According to r2SCAN, the Ti-V-Mo compound TiV₃Mo₃ (space group P1̄) has a 3d-projected local density of states at the Fermi level per eV per titanium atom of 0.87, a 3d-projected local density of states at the Fermi level per eV per vanadium atom of 1.17 and a 4d-projected local density of states at the Fermi level per eV per molybdenum atom of 0.52.